[r2SCAN] SnWO4 (Cmmm): average atomic basin volume of tin from Bader analysis = 9.7 Å^3, average atomic basin volume of tungsten from Bader analysis = 10.8 Å^3, average atomic basin volume of oxygen from Bader analysis = 12.5 Å^3